Simulation summary

intermetallic RhIrSn4 (P4/mmm, No. 123) / r²SCAN / elastic tensor component C11 167 GPa / elastic tensor component C12 103 GPa / elastic tensor component C13 95.4 GPa / elastic tensor component C33 173 GPa / elastic tensor component C44 33.4 GPa / elastic tensor component C66 40.1 GPa